Simulation summary

compound & space group & functional & E$_{form}$ [eV atom⁻¹] \\
\hline
BaScSn & I4/mmm & DFT-PBE & -0.57 \\
SrMn3O4 & P21/m & r2SCAN+U & -2.18 \\
indium vanadate-III & - & DFT-PBE & -2.05 \\
silicon dicarbodiimide (Si(CN$_{2}$)$_{2}$) & P-4n2 & r2SCAN+rVV10 & -0.22 \\
V$_{7}$O$_{15}$ & P1 & r2SCAN+U & -2.39 \\
KSbTe & P4/nmm & r2SCAN+rVV10 & -0.46 \\
Bi$_{4}$Se$_{3}$Te$_{3}$ & C2/m & PBE+D3(BJ) & -0.31 \\
K$_{2}$Al$_{2}$Sb$_{2}$O$_{7}$ & P-3m1 & r2SCAN+rVV10 & -2.37 \\
SmLuP2 & R-3m & DFT-r2SCAN & -1.80 \\
Li$_{2}$PbSnS$_{4}$ & I-42m & DFT-r2SCAN & -0.94 \\
BaFeO2F & P63/mmc & r2SCAN+rVV10 & -2.77 \\
neodymium oxybromide (NdOBr) & P4/nmm & r2SCAN+D4 & -3.21 \\
MoBeGe & Cmcm & DFT-r2SCAN & -0.19 \\
GeAsTe & R-3m & r2SCAN+D4 & -0.03 \\
CLYC (Cs$_{2}$LiYCl$_{6}$) & P-3m1 & r2SCAN+rVV10 & -2.51 \\
potassium lanthanum fluoride (KLaF$_{4}$) & P-6 & DFT-r2SCAN & -4.02 \\